First-principles data

According to r²SCAN+rVV10, Cd3Cs2I8 (Cm) has a unit cell volume (Z = 2) of 1170 Å³.

According to r²SCAN+D3(BJ), Mo3VSe7Te (P3m1) has a unit cell volume of 251.1 Å³ and a number of formula units Z of 1.

According to r2SCAN, γ-titanium aluminide has a unit cell volume (Z = 1) of 32.12 Å³ and a volume per atom of 16.06 Å³.

At the r2SCAN level, In8MgLa2 (P4/mmm) shows a unit cell volume (11 atoms) of 296.8 Å³.

At the HSE06+D3 level, (NH4)2PdCl4 (P422) shows a cell volume of 211.8 Å³ and a number of formula units Z of 1.

According to SevenNet-l3i5 (machine-learned potential), PtCo3Ru2V2 (Fmmm) has a unit cell volume (Z = 4) of 406.1 Å³.

According to TM, CuMoNb (P4/nmm) has a unit-cell volume (Z = 2) of 90.39 Å³.

According to r²SCAN+U, Mo2HfMnMg2Ba6O18 (I4/mmm) has a conventional cell volume (Z = 2) of 796.2 Å³ and a volume per atom of 13.27 Å³.

According to PBE, B1 potassium fluoride has a volume of the conventional unit cell of 158.5 Å³, a number of atoms in the cell of 8 and a volume per atom of 19.81 Å³.

According to r²SCAN+SOC, Mo5WTiTa (I4mm) has a unit cell volume (16 atoms) of 254.0 Å³.

According to PET-MAD-S 1.6 (machine-learned potential), rock-salt hafnium mononitride (Fm-3m) has a volume of the conventional unit cell of 92.96 Å³ and a number of atoms in the cell of 8.

At the r2SCAN level, Nb10Ge7 (P-31m) shows a volume of the conventional unit cell of 284.4 Å³ and a number of atoms in the cell of 17.

At the r2SCAN level, AlZn3La4 (R-3m) shows a cell volume V (hexagonal axes) of 643.2 Å³ and a number of atoms in the cell of 24.

At the GFN1-xTB (tight binding) level, Si6CGe5 (C2) shows a conventional cell volume (24 atoms) of 492.0 Å³.

According to r²SCANh, Ti7CaBa31SiN32 (P1) has a volume of the conventional unit cell of 1500 Å³, a number of formula units Z of 1 and a volume per atom of 20.84 Å³.

According to PBE+U, MnSr3Si5O14 (P321) has a cell volume of 300.4 Å³, a number of formula units Z of 1 and a volume per atom of 13.06 Å³.

According to TM, Ga2Al2PSb3 (C2) has a cell volume (16 atoms) of 419.5 Å³ and a volume per atom of 26.22 Å³.

According to r2SCAN, K2S (Fm-3m) has a unit cell volume (12 atoms) of 406.5 Å³.

At the r2SCAN level, IrW3 (Pm-3n) shows a unit cell volume of 124.2 Å³, a number of atoms in the cell of 8 and a volume per atom of 15.53 Å³.

At the HSE06 level, TaAlCu4 (F-43m) shows a volume of the conventional unit cell (24 atoms) of 320.8 Å³ and a volume per atom of 13.36 Å³.

At the MACE-MPA-0 (machine-learned potential) level, NiSnBi2 (P3m1) shows a cell volume of 126.7 Å³ and a number of formula units Z of 1.

According to r2SCAN, PbCd4SSe4 (R3m) has a cell volume (hexagonal axes) of 709.0 Å³ and a number of atoms in the cell of 30.

At the PBEsol level, Au3Pd2La3 (Cmcm) shows a unit cell volume of 738.6 Å³ and a number of atoms in the cell of 32.

According to HSE06, Mo2CaBaO8 (C2/c) has a unit cell volume of 1816 Å³ and a number of formula units Z of 8.

At the PBE+D3 level, rock-salt CsBr (Fm-3m) shows a cell volume (8 atoms) of 417.9 Å³.

According to PBEsol, Pb3STe2 (Immm) has a unit-cell volume (Z = 2) of 369.4 Å³.

At the LDA level, barium orthothiophosphate (P-3m1) shows a unit cell volume (Z = 1) of 309.6 Å³ and a volume per atom of 23.82 Å³.

According to SevenNet-0+D3(BJ) (machine-learned potential), AlBiO3 (I4/mcm) has a unit cell volume (20 atoms) of 214.3 Å³ and a volume per atom of 10.72 Å³.

According to PET-MAD-S 1.6 (machine-learned potential), PbCl2-type cadmium(II) fluoride has a unit cell volume of 143.8 Å³, a number of atoms in the cell of 12 and a volume per atom of 11.98 Å³.

At the r²SCAN+rVV10 level, BeLuCsTe3 (Cmcm) shows a volume of the unit cell (24 atoms) of 807.4 Å³.

According to HSE06+D3, GaIn5Se6 (Cm) has a unit cell volume of 702.1 Å³, a number of atoms in the cell of 24 and a volume per atom of 29.25 Å³.

At the PET-MAD-S 1.6 (machine-learned potential) level, Ga5P2As3 (Imm2) shows a unit-cell volume of 434.8 Å³ and a number of formula units Z of 2.